Ca2 N2 Zn1 (space group I4/mmm) by PBEsol on HSE06 bands + SOC → 300 K hole mobility μp, avg. over crystal directions 31.63 cm² V⁻¹ s⁻¹, mobility of holes parallel to the basal plane at T = 300 K 39.49 cm² V⁻¹ s⁻¹, hole drift mobility μp (∥ c, T = 300 K) 15.90 cm² V⁻¹ s⁻¹